{"formula": "YBiO4", "sg": "P2/c", "case": "interstitial H", "xc": "r2SCAN with HSE06 band edges", "transition level below conduction band (+1/0) [eV]": 0.01}
{"formula": "Cu2GaAlSe4", "sg": "I-4", "xc": "ωB97X", "calculated smallest direct gap [eV]": 6.121}
{"formula": "Pd2BiTe3", "sg": "P-3m1", "case": "Se substitutional on Te (Se_Te), 1 out of 18", "xc": "HSEsol", "density of states within about 0.4 eV of the Fermi level [states/eV per atom]": 0.389}
{"formula": "CaZnGeS4", "sg": "I-4", "xc": "GGA-PBEsol", "lowest optical phonon at the zone centre (negative if imaginary) [cm⁻¹]": 100.9, "mean electronic relative permittivity": 6.115, "long-wavelength refractive index (mean over directions)": 2.473, "birefringence (extraordinary less ordinary index)": -0.121}
{"formula": "InTaN2", "sg": "Ima2", "xc": "r²SCAN", "density [g/cm³]": 7.85, "cohesive energy [eV/atom]": 5.62}
{"formula": "m-HfO2", "case": "C–Si complex (C_O–Si_Hf)", "xc": "r²SCAN", "remark": "C_O–Si_Hf(+6) has rearranged away from the named sites; C_O–Si_Hf(+6) may not be converged", "transition level above valence band (+6/+4) [eV]": 1.08}
{"formula": "Hf4Ta2C3As3", "sg": "C2/c", "xc": "r²SCAN", "calculated band gap [eV]": 0.00}
{"formula": "orthorhombic GeSe (100)/orthorhombic ScAlN2 (100) [wurtzite (11-20)] heterojunction", "xc": "r2SCAN+rVV10 with HSE06 band edges", "valence offset (film less substrate) [eV]": 1.55, "conduction offset (film less substrate) [eV]": -1.33}